According to optB88-vdW, MgY2Rh (P4/mmm) has a volume of the conventional unit cell (4 atoms) of 94.97 Å³ and a volume per atom of 23.74 Å³.
According to Stillinger-Weber (force field), CdZnTeSe (R3m) has a volume of the unit cell (hexagonal axes) of 336.9 Å³, a number of atoms in the cell of 12 and a volume per atom of 28.07 Å³.
At the vdW-DF3-opt2 level, CsNbB₂O₆ (Pmn2₁, orthorhombic) shows a unit-cell volume of 292.0 Å³ and a number of formula units Z of 2.
According to r2SCAN+rVV10, TlYS4 (I4/mcm) has a cell volume of 553.2 Å³, a number of atoms in the cell of 24 and a volume per atom of 23.05 Å³.
According to PBEsol, LiPd4HgAl2 (R-3m) has a volume of the conventional unit cell (hexagonal axes, Z = 3) of 350.5 Å³.
At the PET-OMat-S (machine-learned potential) level, Hf3ScN4 (Pm-3m) shows a volume of the unit cell (Z = 1) of 92.68 Å³ and a volume per atom of 11.58 Å³.
According to PBEsol, calcium silver tin silicide (Ca₃Ag₆Sn₅Si) (Fmm2, orthorhombic) has a unit-cell volume (60 atoms) of 1380 Å³.
At the r2SCAN+U level, lanthanum copper iron oxide (La₂CuFeO₆) (R3̄, rhombohedral) shows a volume of the unit cell (hexagonal axes, Z = 3) of 353.7 Å³ and a volume per atom of 11.79 Å³.